Hf2TiC2 in C2/m by PET-OMat-S (machine-learned potential) -> B$_{0}$ 172 GPa
C$_{6}$H$_{3}$Ag$_{2}$ClO$_{4}$S in P2$_{1}$/c by r2SCAN+rVV10 -> E$_{exf}$ 14.9 meV Å⁻², E$_{exf}$ per atom 15 meV per atom, ionisation energy of the monolayer 5.76 eV, single-layer electron affinity 3.63 eV